With HISS, we obtain for rhombohedral In₃Al₂P₂Sb₃ (R3m, No. 160) a conventional cell volume (hexagonal axes) of 849.7 Å³ and a number of formula units Z of 3.
With r2SCAN meta-GGA, we obtain for cubic Al₃TiN₄ (P-43m, No. 215) a cell volume of 87.68 Å³, a number of formula units Z of 1 and a volume per atom of 10.96 Å³.
Calculations on rhombohedral La₂PbSnO₆ (R3, No. 146) with r2SCAN meta-GGA yield a volume of the unit cell (hexagonal axes) of 487.1 Å³, a number of atoms in the cell of 30 and a volume per atom of 16.24 Å³.
With r2SCAN meta-GGA, we obtain for monoclinic ScHf₅N₆ (C2/m, No. 12) a volume of the unit cell of 276.2 Å³ and a number of formula units Z of 2.
With DFT (PBEsol), we obtain for chalcopyrite AgInS₂ (I-42d, No. 122) a cell volume of 381.1 Å³, a number of formula units Z of 4 and a volume per atom of 23.82 Å³.
With r2SCAN meta-GGA, we obtain for cubic MoFe₄Rh (F-43m, No. 216) (remark: doubtful) a cell volume of 302.5 Å³ and a number of atoms in the cell of 24.
Calculations on spinel CdCr₂S₄ with HSE06 hybrid DFT yield a unit cell volume (Z = 8) of 1088 Å³.
Calculations on YFeScCrN4 (P21/m) with r2SCAN meta-GGA yield a unit cell volume of 177.1 Å³, a number of atoms in the cell of 16 and a volume per atom of 11.07 Å³.
With r2SCAN meta-GGA, we obtain for Ca4Ir (Fd-3m) a volume of the conventional unit cell (80 atoms) of 3330 Å³.
Calculations on Li2MnBr4 (Cmmm) with r²SCAN+rVV10 yield a unit cell volume of 323.0 Å³, a number of formula units Z of 2 and a volume per atom of 23.07 Å³.
Calculations on orthorhombic Pb₃ZrTi₂O₉ (Cmm2, No. 35) with DFT (PBE) yield a cell volume V (Z = 2) of 428.2 Å³ and a volume per atom of 14.27 Å³.
With rev-vdW-DF2, we obtain for HfTe3 (P21/m) a conventional cell volume (Z = 2) of 230.2 Å³.
Calculations on rhombohedral Ag₂AlBZrO₆ (R3m, No. 160) with DFT (PBE) yield a conventional cell volume (hexagonal axes) of 443.9 Å³ and a number of atoms in the cell of 33.
With DFT (PBE), we obtain for rhombohedral In₅As₂Sb₃ (R3m, No. 160) a conventional cell volume (hexagonal axes, 30 atoms) of 1012 Å³.
With r2SCAN meta-GGA, we obtain for tetragonal Li₂CaAu₄ (I4/mmm, No. 139) a cell volume V of 259.7 Å³ and a number of formula units Z of 2.
Calculations on cubic Ag (Fm-3m, No. 225) with DFT (PBEsol) yield a unit cell volume (4 atoms) of 66.49 Å³.